Computed values

[r2SCAN] ErZn3 (Pnma) (remark: metallic, and in good metals electrons carry most of the heat): B/G ratio = 1.81, longitudinal elastic wave velocity (v_l) = 4.15 km s⁻¹, transverse sound velocity = 2.34 km s⁻¹, v_m = 2.60 km s⁻¹, Debye temperature θ_D = 298 K, glass limit of κ_lat = 0.73 W/m-K
[r2SCAN] Cu3Te2Se (Imm2) (remark: metallic, and in good metals electrons carry most of the heat): B/G ratio = 6.64, longitudinal elastic wave velocity (v_l) = 3.55 km s⁻¹, transverse sound velocity = 1.26 km s⁻¹, v_m = 1.43 km s⁻¹, Debye temperature θ_D = 149 K, glass limit of κ_lat = 0.42 W/m-K
[r²SCAN+rVV10] Ag2HgSnS4 (I-42m): B/G ratio = 4.86, longitudinal elastic wave velocity (v_l) = 3.69 km s⁻¹, transverse sound velocity = 1.48 km s⁻¹, v_m = 1.68 km s⁻¹, Debye temperature θ_D = 173 K, glass limit of κ_lat = 0.44 W/m-K
[r2SCAN] Rh2O2F3 (C2/c) (remark: metallic, and in good metals electrons carry most of the heat): B/G ratio = 2.23, longitudinal elastic wave velocity (v_l) = 5.88 km s⁻¹, transverse sound velocity = 3.11 km s⁻¹, v_m = 3.48 km s⁻¹, Debye temperature θ_D = 466 K, glass limit of κ_lat = 1.4 W/m-K
[r²SCAN+U] Mn2VF6 (P42/mnm): B/G ratio = 3.25, longitudinal elastic wave velocity (v_l) = 5.94 km s⁻¹, transverse sound velocity = 2.77 km s⁻¹, v_m = 3.12 km s⁻¹, Debye temperature θ_D = 396 K, glass limit of κ_lat = 1.2 W/m-K
[r²SCAN+rVV10] Al2BiSb (I-42d): B/G ratio = 1.78, longitudinal elastic wave velocity (v_l) = 4.16 km s⁻¹, transverse sound velocity = 2.36 km s⁻¹, v_m = 2.62 km s⁻¹, Debye temperature θ_D = 250 K, glass limit of κ_lat = 0.51 W/m-K
[r2SCAN] Ba2Pd2Zn3 (C2/m) (remark: metallic, and in good metals electrons carry most of the heat): B/G ratio = 2.36, longitudinal elastic wave velocity (v_l) = 3.51 km s⁻¹, transverse sound velocity = 1.82 km s⁻¹, v_m = 2.04 km s⁻¹, Debye temperature θ_D = 212 K, glass limit of κ_lat = 0.48 W/m-K
[r2SCAN] Hf4RhIr2 (R-3m) (remark: metallic, and in good metals electrons carry most of the heat): B/G ratio = 2.88, longitudinal elastic wave velocity (v_l) = 4.20 km s⁻¹, transverse sound velocity = 2.05 km s⁻¹, v_m = 2.30 km s⁻¹, Debye temperature θ_D = 256 K, glass limit of κ_lat = 0.65 W/m-K
[r2SCAN] ScRu3Ga2 (P-3m1) (remark: metallic, and in good metals electrons carry most of the heat): B/G ratio = 2.28, longitudinal elastic wave velocity (v_l) = 5.77 km s⁻¹, transverse sound velocity = 3.04 km s⁻¹, v_m = 3.40 km s⁻¹, Debye temperature θ_D = 416 K, glass limit of κ_lat = 1.1 W/m-K
[r2SCAN] Cr2VS4 (Cm): B/G ratio = 1.47, longitudinal elastic wave velocity (v_l) = 6.21 km s⁻¹, transverse sound velocity = 3.71 km s⁻¹, v_m = 4.10 km s⁻¹, Debye temperature θ_D = 480 K, glass limit of κ_lat = 1.2 W/m-K
[r2SCAN] TaNi2Pd (I4/mmm) (remark: metallic, and in good metals electrons carry most of the heat): B/G ratio = 2.49, longitudinal elastic wave velocity (v_l) = 5.32 km s⁻¹, transverse sound velocity = 2.72 km s⁻¹, v_m = 3.05 km s⁻¹, Debye temperature θ_D = 385 K, glass limit of κ_lat = 1.1 W/m-K
[r²SCAN+rVV10] CsPaSe3 (Pm-3m): B/G ratio = 1.94, longitudinal elastic wave velocity (v_l) = 4.07 km s⁻¹, transverse sound velocity = 2.25 km s⁻¹, v_m = 2.51 km s⁻¹, Debye temperature θ_D = 232 K, glass limit of κ_lat = 0.46 W/m-K
[r2SCAN] Cr2Ni9Ge (P4/mmm) (remark: metallic, and in good metals electrons carry most of the heat): B/G ratio = 2.10, longitudinal elastic wave velocity (v_l) = 6.05 km s⁻¹, transverse sound velocity = 3.27 km s⁻¹, v_m = 3.65 km s⁻¹, Debye temperature θ_D = 488 K, glass limit of κ_lat = 1.4 W/m-K
[r2SCAN] CaIr2P (I41/amd) (remark: metallic, and in good metals electrons carry most of the heat): B/G ratio = 2.16, longitudinal elastic wave velocity (v_l) = 5.08 km s⁻¹, transverse sound velocity = 2.72 km s⁻¹, v_m = 3.04 km s⁻¹, Debye temperature θ_D = 349 K, glass limit of κ_lat = 0.87 W/m-K
[r2SCAN] CsLi2(OH)3 (P21/m): B/G ratio = 1.77, longitudinal elastic wave velocity (v_l) = 3.87 km s⁻¹, transverse sound velocity = 2.20 km s⁻¹, v_m = 2.45 km s⁻¹, Debye temperature θ_D = 324 K, glass limit of κ_lat = 0.91 W/m-K
[r2SCAN] Ca2YNbO6 (Pc): B/G ratio = 1.97, longitudinal elastic wave velocity (v_l) = 6.84 km s⁻¹, transverse sound velocity = 3.77 km s⁻¹, v_m = 4.20 km s⁻¹, Debye temperature θ_D = 531 K, glass limit of κ_lat = 1.4 W/m-K